Simulation summary

HSE06 + spin-orbit coupling gives Zn0.4375Cd0.3125Mg0.25S0.125Te0.875/AlSb, coherently strained to (110)-oriented GaSb a valence band offset Ev(Zn0.4375Cd0.3125Mg0.25S0.125Te0.875) − Ev(AlSb) of -0.683 eV, a computed Eg(Zn0.4375Cd0.3125Mg0.25S0.125Te0.875) of 1.863 eV and a computed Eg(AlSb) of 1.433 eV.
a dielectric-dependent hybrid + spin-orbit coupling gives β-Al1.25In0.5Ga0.25O3/β-Al1.5In0.25Ga0.25O3, coherently strained to (−201)-oriented β-Ga2O3 (remark: this method failed a lab check: barrier for holes) a valence band offset Ev(β-Al1.25In0.5Ga0.25O3) − Ev(β-Al1.5In0.25Ga0.25O3) of 0.286 eV.
a dielectric-dependent hybrid + spin-orbit coupling gives SrHfxGe1−xO3 (x = 0.5)/SrSnO3, coherently strained to (001)-oriented SrHf0.5Ge0.5O3 a valence band offset Ev(SrHf0.5Ge0.5O3) − Ev(SrSnO3) of 0.358 eV, a computed Eg(SrHf0.5Ge0.5O3) of 7.165 eV and a computed Eg(SrSnO3) of 4.581 eV.
a dielectric-dependent hybrid + spin-orbit coupling predicts that β-AlxIn1−xGaO3 (x = 0.5)/β-(AlxGa1−x)2O3 (x = 0.125), coherently strained to (010)-oriented β-In0.25Ga1.75O3 (remark: this method failed a lab check: barrier for holes) has a valence band offset Ev(β-Al0.5In0.5GaO3) − Ev(β-Al0.25Ga1.75O3) of 0.118 eV.
a dielectric-dependent hybrid + spin-orbit coupling gives BaHfxSn1−xO3 (x = 0.75)/LaxBi1−xYO3 (x = 0.5), coherently strained to (001)-oriented BaSnO3 a valence band offset Ev(BaHf0.75Sn0.25O3) − Ev(La0.5Bi0.5YO3) of -1.515 eV, a computed Eg(BaHf0.75Sn0.25O3) of 6.040 eV and a computed Eg(La0.5Bi0.5YO3) of 4.029 eV.
a dielectric-dependent hybrid + spin-orbit coupling gives SrSnxGe1−xO3 (x = 0.75)/CaTiO3, coherently strained to (001)-oriented SrTiO3 a valence band offset Ev(SrSn0.75Ge0.25O3) − Ev(CaTiO3) of -0.624 eV, a computed Eg(SrSn0.75Ge0.25O3) of 4.168 eV and a computed Eg(CaTiO3) of 3.834 eV.
HSE06 + spin-orbit coupling gives In0.6875Al0.3125P/Ge on Ge(110) a valence band offset Ev(In0.6875Al0.3125P) − Ev(Ge) of -1.060 eV, a computed Eg(In0.6875Al0.3125P) of 2.003 eV and a computed Eg(Ge) of 0.716 eV.
a dielectric-dependent hybrid + spin-orbit coupling predicts that PbZr0.75Ge0.25O3/CaHfO3 on KTaO3(001) has a valence band offset Ev(PbZr0.75Ge0.25O3) − Ev(CaHfO3) of 1.078 eV, a computed Eg(PbZr0.75Ge0.25O3) of 3.066 eV and a computed Eg(CaHfO3) of 6.695 eV.
HSE06 + spin-orbit coupling gives In0.125Al0.875N/In0.0625Ga0.9375N on GaN(10−10) (remark: this method failed a lab check: barrier for holes) a valence band offset Ev(In0.125Al0.875N) − Ev(In0.0625Ga0.9375N) of -0.492 eV.
HSE06 + spin-orbit coupling gives In0.4375Al0.5625As0.0625P0.9375/In0.0625Al0.875Ga0.0625As, coherently strained to (001)-oriented GaAs a valence band offset Ev(In0.4375Al0.5625As0.0625P0.9375) − Ev(In0.0625Al0.875Ga0.0625As) of -0.300 eV, a computed Eg(In0.4375Al0.5625As0.0625P0.9375) of 2.147 eV and a computed Eg(In0.0625Al0.875Ga0.0625As) of 1.917 eV.
HSE06 + spin-orbit coupling predicts that InxGa1−xN (x = 0.25)/AlxGa1−xN (x = 0.6875), coherently strained to (0001)-oriented GaN (remark: this method failed a lab check: barrier for holes) has a valence band offset Ev(In0.25Ga0.75N) − Ev(Al0.6875Ga0.3125N) of 0.671 eV.
a dielectric-dependent hybrid + spin-orbit coupling gives BaxSr1−xTiO3 (x = 0.5)/SrxCa1−xSnO3 (x = 0.5), coherently strained to (001)-oriented Ba0.5Sr0.5TiO3 a valence band offset Ev(Ba0.5Sr0.5TiO3) − Ev(Sr0.5Ca0.5SnO3) of 1.004 eV, a computed Eg(Ba0.5Sr0.5TiO3) of 3.286 eV and a computed Eg(Sr0.5Ca0.5SnO3) of 4.836 eV.
HSE06 + spin-orbit coupling predicts that ZnSe/GaAs1−xPx (x = 0.375), coherently strained to (110)-oriented Ge has a valence band offset Ev(ZnSe) − Ev(GaAs0.625P0.375) of -0.826 eV, a computed Eg(ZnSe) of 2.319 eV and a computed Eg(GaAs0.625P0.375) of 1.552 eV.
a dielectric-dependent hybrid + spin-orbit coupling gives β-(AlxIn1−x)2O3 (x = 0.75)/β-AlInxGa1−xO3 (x = 0.5), coherently strained to (010)-oriented β-AlIn0.5Ga0.5O3 (remark: this method failed a lab check: barrier for holes) a valence band offset Ev(β-Al1.5In0.5O3) − Ev(β-AlIn0.5Ga0.5O3) of -0.160 eV.
HSE06 + spin-orbit coupling gives GaN/In0.25Al0.0625Ga0.6875N on GaN(10−10) (remark: this method failed a lab check: barrier for holes) a valence band offset Ev(GaN) − Ev(In0.25Al0.0625Ga0.6875N) of -0.237 eV.
a dielectric-dependent hybrid + spin-orbit coupling gives β-In0.5Ga1.5O3/β-AlIn0.5Ga0.5O3 on β-In0.5Ga1.5O3(001) (remark: this method failed a lab check: barrier for holes) a valence band offset Ev(β-In0.5Ga1.5O3) − Ev(β-AlIn0.5Ga0.5O3) of 0.212 eV.
HSE06 + spin-orbit coupling predicts that InAs/InP1−xSbx (x = 0.3125), coherently strained to (001)-oriented GaSb has a valence band offset Ev(InAs) − Ev(InP0.6875Sb0.3125) of -0.120 eV and a computed Eg(InAs) of 0.263 eV.
a dielectric-dependent hybrid + spin-orbit coupling gives β-Al1.25In0.25Ga0.5O3/β-Ga2O3, coherently strained to (010)-oriented β-Ga2O3 (remark: this method failed a lab check: barrier for holes) a valence band offset Ev(β-Al1.25In0.25Ga0.5O3) − Ev(β-Ga2O3) of -0.127 eV.
HSE06 + spin-orbit coupling gives GaP0.1875Sb0.8125/CdS0.4375Se0.5625 on CdS0.4375Se0.5625(110) a valence band offset Ev(GaP0.1875Sb0.8125) − Ev(CdS0.4375Se0.5625) of 1.571 eV, a computed Eg(GaP0.1875Sb0.8125) of 0.658 eV and a computed Eg(CdS0.4375Se0.5625) of 1.639 eV.
a dielectric-dependent hybrid + spin-orbit coupling gives KTaxNb1−xO3 (x = 0.75)/Y0.5Bi0.5Al0.25Sc0.75O3, coherently strained to (001)-oriented Y0.5Bi0.5Al0.25Sc0.75O3 a valence band offset Ev(KTa0.75Nb0.25O3) − Ev(Y0.5Bi0.5Al0.25Sc0.75O3) of -1.171 eV, a computed Eg(KTa0.75Nb0.25O3) of 3.533 eV and a computed Eg(Y0.5Bi0.5Al0.25Sc0.75O3) of 4.065 eV.
HSE06 + spin-orbit coupling predicts that Al0.25Ga0.75As0.5P0.5/Ge, coherently strained to (110)-oriented Ge has a valence band offset Ev(Al0.25Ga0.75As0.5P0.5) − Ev(Ge) of -0.913 eV, a computed Eg(Al0.25Ga0.75As0.5P0.5) of 1.917 eV and a computed Eg(Ge) of 0.716 eV.
HSE06 + spin-orbit coupling gives AlxGa1−xN (x = 0.375)/AlxGa1−xN (x = 0.0625), coherently strained to (0001)-oriented AlN (remark: this method failed a lab check: barrier for holes) a valence band offset Ev(Al0.375Ga0.625N) − Ev(Al0.0625Ga0.9375N) of -0.307 eV.
a dielectric-dependent hybrid + spin-orbit coupling predicts that AgSbO3/KNbxSb1−xO3 (x = 0.5), coherently strained to (001)-oriented SrTiO3 has a valence band offset Ev(AgSbO3) − Ev(KNb0.5Sb0.5O3) of 1.187 eV, a computed Eg(AgSbO3) of 0.999 eV and a computed Eg(KNb0.5Sb0.5O3) of 4.954 eV.
a dielectric-dependent hybrid + spin-orbit coupling predicts that Sr0.5Pb0.5Ti0.75Ge0.25O3/YInO3, coherently strained to (001)-oriented SrTiO3 has a valence band offset Ev(Sr0.5Pb0.5Ti0.75Ge0.25O3) − Ev(YInO3) of 0.707 eV, a computed Eg(Sr0.5Pb0.5Ti0.75Ge0.25O3) of 2.709 eV and a computed Eg(YInO3) of 4.898 eV.